DFT results

## TiTaB2 [P4/mmm]
PBEsol results
product of resistivity and electron mean free path, averaged over directions: 9.046 10⁻¹⁶ Ω m²
(ρλ)_ab: 9.068 10⁻¹⁶ Ω m²
bulk resistivity × MFP, c direction: 9.004 10⁻¹⁶ Ω m²
Poisson's ratio (Voigt–Reuss–Hill average): 0.249
isotropic aggregate VP: 6.749 km/s
S-wave velocity of the polycrystalline material: 3.902 km/s

## hafnium titanium boride HfTiB2 [P4/mmm, #123]
r²SCAN results
product of resistivity and electron mean free path, averaged over directions: 6.645 10⁻¹⁶ Ω m²
(ρλ)_ab: 6.692 10⁻¹⁶ Ω m²
bulk resistivity × MFP, c direction: 6.552 10⁻¹⁶ Ω m²
Poisson's ratio (Voigt–Reuss–Hill average): 0.281
isotropic aggregate VP: 6.038 km/s
S-wave velocity of the polycrystalline material: 3.333 km/s

## NbAl2Ir [P4/mmm]
r²SCAN results
product of resistivity and electron mean free path, averaged over directions: 11.45 10⁻¹⁶ Ω m²
(ρλ)_ab: 9.339 10⁻¹⁶ Ω m²
bulk resistivity × MFP, c direction: 20.85 10⁻¹⁶ Ω m²
Poisson's ratio (Voigt–Reuss–Hill average): 0.321
isotropic aggregate VP: 5.661 km/s
S-wave velocity of the polycrystalline material: 2.905 km/s

## Pt-Cu-Al compound PtCu2Al [P-3m1, #164]
PBEsol results
product of resistivity and electron mean free path, averaged over directions: 8.883 10⁻¹⁶ Ω m²
(ρλ)_ab: 7.105 10⁻¹⁶ Ω m²
bulk resistivity × MFP, c direction: 17.78 10⁻¹⁶ Ω m²
Poisson's ratio (Voigt–Reuss–Hill average): 0.324
isotropic aggregate VP: 4.936 km/s
S-wave velocity of the polycrystalline material: 2.520 km/s

## NbIr [P4/mmm]
r²SCAN results
product of resistivity and electron mean free path, averaged over directions: 5.970 10⁻¹⁶ Ω m²
(ρλ)_ab: 5.814 10⁻¹⁶ Ω m²
bulk resistivity × MFP, c direction: 6.309 10⁻¹⁶ Ω m²
Poisson's ratio (Voigt–Reuss–Hill average): 0.323
isotropic aggregate VP: 5.311 km/s
S-wave velocity of the polycrystalline material: 2.716 km/s

## PtAg [P4/mmm]
PBEsol results
product of resistivity and electron mean free path, averaged over directions: 8.191 10⁻¹⁶ Ω m²
(ρλ)_ab: 6.707 10⁻¹⁶ Ω m²
bulk resistivity × MFP, c direction: 14.69 10⁻¹⁶ Ω m²
Poisson's ratio (Voigt–Reuss–Hill average): 0.381
isotropic aggregate VP: 4.018 km/s
S-wave velocity of the polycrystalline material: 1.765 km/s

## Ta-Ru-Ni-Al compound TaRuNiAl [P4mm, #99]
PBEsol results
product of resistivity and electron mean free path, averaged over directions: 8.962 10⁻¹⁶ Ω m²
(ρλ)_ab: 8.413 10⁻¹⁶ Ω m²
bulk resistivity × MFP, c direction: 10.31 10⁻¹⁶ Ω m²
Poisson's ratio (Voigt–Reuss–Hill average): 0.357
isotropic aggregate VP: 5.194 km/s
S-wave velocity of the polycrystalline material: 2.449 km/s

## Ag-Cu-Al compound AgCuAl [P3m1, #156]
PBEsol results
product of resistivity and electron mean free path, averaged over directions: 9.066 10⁻¹⁶ Ω m²
(ρλ)_ab: 9.041 10⁻¹⁶ Ω m²
bulk resistivity × MFP, c direction: 9.115 10⁻¹⁶ Ω m²
Poisson's ratio (Voigt–Reuss–Hill average): 0.354
isotropic aggregate VP: 4.784 km/s
S-wave velocity of the polycrystalline material: 2.273 km/s

## Ti-Ag-Al compound TiAgAl2 [P4/mmm, #123]
PBEsol results
product of resistivity and electron mean free path, averaged over directions: 13.66 10⁻¹⁶ Ω m²
(ρλ)_ab: 16.58 10⁻¹⁶ Ω m²
bulk resistivity × MFP, c direction: 10.11 10⁻¹⁶ Ω m²
Poisson's ratio (Voigt–Reuss–Hill average): 0.269
isotropic aggregate VP: 6.111 km/s
S-wave velocity of the polycrystalline material: 3.437 km/s